C14 Mg2Tm was studied in DFT-PBE (remark: 4f moments left out), where its total spin moment per formula unit equals 0.00 μB.

Within DFT-PBEsol, IrTi2O6 (P4_2/mnm) is found to have a total spin moment per formula unit of 0.34 μB.